Calculated properties

Compound, Space group, System, Theory, Total magnetization for charge state q = -1 [μ_B], Total magnetization for charge state q = -2 [μ_B]
ZrSiO4, I41/amd, Y on Zr's site next to Y on Zr's site, HSE06 hybrid DFT, 1, 0